## Fe5Sn (C2/m)
r2SCAN + spin-orbit coupling results
orbital moments (spins along b, Sn): 0.003 μB

## Ag2GaAlO4 (P-3m1), Ag vacancy, in equilibrium with the phases into which the crystal would decompose
r2SCAN with HSE06 band edges results
formation energy with Fermi level at valence band top (charge 0): 2.16 eV
formation energy with Fermi level at valence band top (charge -1): 2.28 eV

## Au(111)/1L InSe
r2SCAN+rVV10 results
unrelaxed work of separation: 0.536 J/m²
spacing: 2.80 Å
work function of the contact: 5.20 eV
change of vacuum level on adding the sheet: -0.658 eV

## La2IrO6 (P21/c)
r2SCAN meta-GGA results
density: 7.12 g/cm³
energy above competing phases: -31 meV/atom
cohesive energy: 6.03 eV/atom

## LaTaAs (P4/nmm)
HSE06 hybrid DFT results
lowest optical phonon at the zone centre (negative if imaginary): 93.29 cm⁻¹

## Bi2OSe2 (P4/nmm), n-type carriers
HSE06 + spin-orbit coupling results
highest power factor over relaxation time (with a coefficient of at least 100 microvolt per K, 900 K): 39 ×10¹⁰ W/(m K² s)

## Mg5NiIn (P4/mmm), -0.75% biaxial strain in the (001) plane
N12 results
volume: 19.9 Å³ per atom

## Hf2PdN (R-3m)
DFT-LDA results
volume: 14.5 Å³ per atom

## Pt8In2P (P4/mmm)
r2SCAN meta-GGA results
plasma frequency: 3.08 eV
rms Fermi velocity: 3.57 ×10⁵ m/s
resistivity times mean free path: 22.2 ×10⁻¹⁶ Ω m²
lowest plasma frequency: 2.43 eV
highest plasma frequency: 3.36 eV
resistivity times mean free path along best axis: 19.3 ×10⁻¹⁶ Ω m²

## Zr2I3Cl3 (Amm2)
r2SCAN+rVV10 results
electron density of states mass: 2.9 m_e
effective density of conduction states at 300 K: 1.2e+20 per cm³
distance to the next conduction band: 0.23 eV
hole mass: 0.33 m_e
hole density of states mass: 3.0 m_e
effective density of valence states at 300 K: 1.3e+20 per cm³

## La2Pd4InSn (P-3m1)
r2SCAN meta-GGA results
elastic constant (C11): 148 GPa
elastic constant (C12): 81.3 GPa
elastic constant (C13): 63.5 GPa
elastic constant (C33): 112 GPa
elastic constant (C44): 31.5 GPa
elastic constant (C14): 0.4 GPa

## PbZrO3 (R-3c)
r2SCAN shifted to the HSE06 gap results
onset of direct absorption at 1 per μm: 3.79 eV
calculated onset above band gap: 0.01 eV
onset of direct absorption at 10 per μm: 4.24 eV
direct absorption at 589 nm: 0.00 per μm
efficiency of an ideal solar cell 0.5 μm thick by direct absorption: 0.3 %

## NiO (Fm-3m)
r2SCAN+U results
bulk over shear modulus: 1.97
longitudinal sound speed: 7.25 km/s
transverse sound speed: 3.99 km/s
mean sound speed: 4.44 km/s
Debye temperature: 633 K
minimum lattice thermal conductivity: 1.9 W/(m K)
measured: longitudinal speed of sound = 6.58 km/s (298 K), transverse speed of sound = 3.68 km/s (293 K), Debye temperature = 578 K (NaCl type, from elastic constants)

## Ru5NiSi6 (C2/m)
GGA-PBEsol results
formation energy: -0.61 eV per atom

## Ca2Y2OsIr7 (R3m)
r2SCAN meta-GGA results
magnetic moment: 0.00 μB per atom

## Fe2PtAu3Ir2 (Pmmm), biaxially strained by +1.6% in the (010) plane
PBEsol+DMFT results
largest lasting moment of a d shell in the paramagnet: 2.786 μB
largest instantaneous moment of a d shell: 2.946 μB

## Cd2TeSe (R3m)
r2SCAN+rVV10 results
elastic constant (C11): 70.4 GPa
elastic constant (C12): 37.5 GPa
elastic constant (C13): 33.8 GPa
elastic constant (C33): 74.9 GPa
elastic constant (C44): 11.8 GPa
elastic constant (C14): -5.9 GPa

## MgCdHg2Se4 (P3m1)
r2SCAN meta-GGA results
lowest optical phonon at the zone centre (negative if imaginary): 18.35 cm⁻¹
mean lattice thermal conductivity at 300 K: 1.097 W/(m K)
lattice thermal conductivity across the c axis at 300 K: 1.369 W/(m K)
lattice thermal conductivity along the c axis at 300 K: 0.553 W/(m K)
mean lattice thermal conductivity at 300 K with a single isotope of each element: 1.114 W/(m K)

## Ba2HOBr (Cmme)
r2SCAN+rVV10 results
nearest neighbours (Ba–O): 2.46 Å
nearest neighbours (Ba–H): 2.64 Å
nearest neighbours (Ba–Br): 3.57 Å

## Xe (Fm-3m), under 8 GPa
r2SCAN+D3(BJ) results
hole mass (harmonic mean over directions): 0.679 m_e

## CdGaAlSiAs4 (120) (P2221)
r2SCAN meta-GGA results
surface energy: 0.64 J/m²

## Mg4Cu5Zn (P4/mmm)
r2SCAN meta-GGA results
interband ε2 (3 eV): 6.1
interband ε2 (5 eV): 3.4

## Mg2Al2Te5 (P-3m1)
HSE06 hybrid DFT results
calculated layer band gap: 1.61 eV

## C34H35N3O2 (P1)
r2SCAN+rVV10 results
electron effective mass: 12.00 electron masses

## BaGe4O9 (P321), H_i
r2SCAN with HSE06 band edges results
remark: further charges may be stable
transition level above valence band (+1/-1): 4.34 eV
transition level below conduction band (+1/-1): 0.86 eV

## Sr2CuRuO6 (I4/m)
r2SCAN+U results
plasma frequency: 1.46 eV
rms Fermi velocity: 1.43 ×10⁵ m/s
resistivity times mean free path: 36.1 ×10⁻¹⁶ Ω m²
lowest plasma frequency: 1.29 eV
highest plasma frequency: 1.53 eV
resistivity times mean free path along best axis: 34.8 ×10⁻¹⁶ Ω m²

## BaTe3O8 (C2/c), n-type carriers
r2SCAN + spin-orbit coupling results
Seebeck coefficient at 300 K (doping 1e+18 per cm³): -545 μV/K
Seebeck coefficient at 300 K (doping 1e+19 per cm³): -354 μV/K
Seebeck coefficient at 300 K (doping 1e+20 per cm³): -194 μV/K
Seebeck coefficient at 300 K (doping 1e+21 per cm³): -55 μV/K

## NaLa2NpO6 (P21/c)
r2SCAN+U results
volume: 15.7 Å³ per atom

## Sc2RuAl3 (R-3m)
r2SCAN meta-GGA results
width of hyperbolic range: 0.00 eV
mean interband ε2 from 800 to 2500 nm: 37

## Zn4SeS3 (R3m), n-type carriers
r2SCAN + spin-orbit coupling results
highest power factor over relaxation time (300 K): 1.7 ×10¹⁰ W/(m K² s)
highest power factor over relaxation time (600 K): 4.7 ×10¹⁰ W/(m K² s)
highest power factor over relaxation time (900 K): 8.4 ×10¹⁰ W/(m K² s)

## NaAg2BiI6 (R3)
r2SCAN+rVV10 results
mean Bader charge (Na): 0.86 e
mean Bader charge (Ag): 0.40 e
mean Bader charge (Bi): 1.21 e
mean Bader charge (I): -0.48 e

## Rb2W2O7 (P21/c)
r2SCAN meta-GGA results
remark: without LO-TO splitting
highest zone-center phonon: 913 cm⁻¹